{"compound": "cubic GaRh2Mg", "space_group": "Fm-3m", "method": "PBEsol", "volume [Å³ per atom]": 13.8}
{"compound": "Ra3(O2)F4", "space_group": "P21/c", "method": "r²SCAN+rVV10", "formation energy [eV per atom]": -3.39}
{"compound": "beta-As2Te3", "space_group": "R-3m", "method": "r²SCAN+rVV10", "magnetic moment [μB per atom]": 0.00}
{"compound": "monoclinic FeRbCl3", "space_group": "C2/c", "method": "PBEsol+DMFT at 600 K, paramagnetic", "largest instantaneous local moment along one axis by DMFT [μB]": 3.88, "paramagnet's largest lasting local moment along one axis by DMFT [μB]": 3.9, "gap of the paramagnet by DMFT [eV]": 3.8}
{"compound": "rhombohedral MoVTaC2", "space_group": "R3m", "method": "PET-OMat-S (machine-learned potential)", "shear modulus (Hill average) [GPa]": 128.0, "Young's modulus (Hill average) [GPa]": 329.1, "elastic constant C11 [GPa]": 446.5, "elastic constant C12 [GPa]": 134.5, "elastic constant C13 [GPa]": 179.2, "elastic constant C33 [GPa]": 423.6}
{"compound": "cubic In2Ga", "space_group": "Fm-3m", "method": "PET-OMat-S (machine-learned potential)", "volume [Å³ per atom]": 27.1}
{"compound": "tetragonal ordered Hf0.25Zr0.75C", "space_group": "P4/mmm", "method": "BLYP", "volume [Å³ per atom]": 13.4}
{"compound": "InP", "method": "PBEsol", "shear modulus (Hill average) [GPa]": 32.03, "Young's modulus (Hill average) [GPa]": 82.80, "elastic constant C11 [GPa]": 94.40, "elastic constant C12 [GPa]": 52.69, "elastic constant C44 [GPa]": 42.69, "lab value": "shear modulus = 34 GPa, Young's modulus = 89 GPa, C11 = 102.2 GPa (zinc blende, 300 K), C12 = 56.1 GPa (298 K), C44 = 46 GPa (cubic ZnS structure)"}
{"compound": "trigonal ReTl2F6", "space_group": "P-3m1", "method": "r2SCAN", "density [g/cm³]": 7.87, "cohesive energy [eV/atom]": 4.13}
{"compound": "tetragonal Li2CP2", "space_group": "I4/mmm", "method": "WC", "formation energy [eV per atom]": 0.08}
{"compound": "orthorhombic Nb4Ti4HfP", "space_group": "Cmcm", "method": "the learned potential PET-MAD, at its own relaxed structure and not DFT's", "volume, as a learned potential alone relaxes it [Å³ per atom]": 17.34, "formation energy, as a learned potential alone relaxes it [eV per atom]": -0.351, "energy above rivals, as a learned potential alone relaxes it [meV per atom]": 28}
{"compound": "monoclinic Fe2BiRbO5", "space_group": "P2/c", "method": "r²SCAN+U", "density [g/cm³]": 5.86, "energy above competing phases [meV/atom]": -25}
{"compound": "tetragonal ZnNiBaP4", "space_group": "I-4m2", "method": "r2SCAN", "volume [Å³ per atom]": 19.0}
{"compound": "orthorhombic Pd2CoTe2", "space_group": "Ibam", "method": "r2SCAN", "volume [Å³ per atom]": 18.3}
{"compound": "monoclinic WTi2S8", "space_group": "P2_1/m", "method": "r²SCAN+rVV10", "volume [Å³ per atom]": 18.8}
{"compound": "L11 CuNi", "space_group": "R-3m", "method": "PBEsol", "density of states within about 0.2 eV of the Fermi level [states/eV per atom]": 0.852, "mean Fermi velocity [10⁵ m/s]": 3.478}
{"compound": "cubic AlNiCuAg", "space_group": "F-43m", "system": "neutral V_Cu, 32-atom host supercell", "method": "rSCAN", "density of states within about 0.4 eV of the Fermi level [states/eV per atom]": 0.415}
{"compound": "monoclinic WNbO2F6", "space_group": "Cm", "method": "r²SCAN+rVV10", "spin polarisation of the current, negative for the minority spin [%]": 0.0, "root-mean-square Fermi velocity [10⁵ m/s]": 5.38, "lowest plasma frequency of any direction [eV]": 0.09, "resistivity times mean free path [10⁻¹⁶ Ω m²]": 37.8, "resistivity times mean free path, along the best axis [10⁻¹⁶ Ω m²]": 12.6, "highest plasma frequency [eV]": 4.60}
{"compound": "Cs2TiTe3", "space_group": "Cmcm", "method": "r²SCAN+rVV10", "formation energy [eV per atom]": -1.15}
{"compound": "antifluorite K2Te", "method": "PBEsol+D3(BJ)", "remark": "without LO-TO splitting", "highest zone-center phonon [cm⁻¹]": 121}
{"compound": "ZrBr2", "space_group": "R3m", "method": "optB86b-vdW", "exfoliation energy [meV/Å²]": 20.6}
{"compound": "hexagonal Fe6NbGe6", "space_group": "P6/mmm", "method": "PBE", "density [g/cm³]": 8.10, "energy above competing phases [meV/atom]": 3, "cohesive energy [eV/atom]": 4.71, "states at Fermi level [per eV per atom]": 0.67}
{"compound": "tetragonal SnNi2La5", "space_group": "I4/mcm", "method": "r2SCAN", "density [g/cm³]": 6.80, "cohesive energy [eV/atom]": 4.44, "states at Fermi level [per eV per atom]": 0.781}
{"compound": "triclinic Cd2CsSe3", "space_group": "P1", "method": "r²SCAN+rVV10", "remark": "the crystal is unstable", "energy given off on taking up O2 [eV per molecule]": 3.48}